DFT results

| Crystal | Space group | Theory | Result |
|---|---|---|---|
| MoZn3N4 | Pmn21 | r2SCAN meta-GGA | elastic stiffness constant C44 57.2 GPa; elastic stiffness constant C55 58.8 GPa; elastic stiffness constant C66 61.5 GPa |
| orthorhombic InLiS2 | - | r2SCAN meta-GGA | elastic stiffness constant C11 68.1 GPa; elastic stiffness constant C12 30.8 GPa; elastic stiffness constant C13 24.6 GPa; elastic stiffness constant C22 58.2 GPa; elastic stiffness constant C23 23.9 GPa; elastic stiffness constant C33 73.2 GPa |